DFT results

Task: estimate the RPBE result for BiGa (P3̄m1) (remark: on (10−11)).
Answer: zero-charge potential calculated with the RPBE functional -1.03 V and C_dl (RPBE) 14.9 μF/cm²